r2SCANh gives AgBiO2 (space group C2/c, monoclinic) a unit cell volume of 288.6 Å³, a number of formula units Z of 4 and a volume per atom of 18.04 Å³. r2SCAN predicts that TaW2Ru (space group Fm-3m, cubic) has a unit cell volume (Z = 4) of 253.5 Å³. r2SCAN gives Li2LaCd (space group Fm-3m, cubic) a unit cell volume of 373.4 Å³ and a number of formula units Z of 4. r2SCAN gives Y3Au2Ag3 (space group P-62m, hexagonal) a unit cell volume of 181.1 Å³, a number of formula units Z of 1 and a volume per atom of 22.64 Å³. PET-OMAD-S (machine-learned potential) predicts that La4FeCuCo2Ge8 (space group Cm) has a unit-cell volume of 605.6 Å³ and a number of formula units Z of 2. vdW-DF-cx gives Ca6SO2I6 (space group P-31m, trigonal) a cell volume V (Z = 1) of 415.5 Å³ and a volume per atom of 27.70 Å³. PET-MAD-S 1.6 (machine-learned potential) gives Ti2ZrN3 (space group P2/m, monoclinic) a volume of the conventional unit cell (12 atoms) of 125.8 Å³ and a volume per atom of 10.49 Å³. r2SCAN+rVV10 predicts that C23H14O (space group P-1, triclinic) has a cell volume (Z = 2) of 703.8 Å³.